Computed values

PdCu on top of 4H-SiC (000-1) by r2SCAN => interfacial energy 1.09 J/m2
MoP on top of GaN (0001) by r2SCAN => interfacial energy 1.22 J/m2
Sr5Si3 on Si(001), with segregated Se by r2SCAN => interfacial energy -0.48 J/m2
Na on top of GaAs (001) by r2SCAN => interfacial energy -0.542 J/m2
RuGa on top of AlGaSb2 (110) by r2SCAN => interfacial energy 0.60 J/m2
Yb3Si5 on top of BeTe (110) by r2SCAN => interfacial energy -0.19 J/m2
CuTe on top of β-Ga2O3 (-201) by r2SCAN => interfacial energy 1.27 J/m2
Al on top of InGaAs2 (110) by r2SCAN => interfacial energy 0.429 J/m2
TiB on top of Si (111) by r2SCAN => interfacial energy 1.11 J/m2
Ni3Si on Si(001), with segregated N by r2SCAN => interfacial energy 0.48 J/m2
Nb3Se4 on top of Si (110) by r2SCAN => interfacial energy 0.92 J/m2
Ti2AlC on top of InGaAs2 (110) by r2SCAN => interfacial energy -0.18 J/m2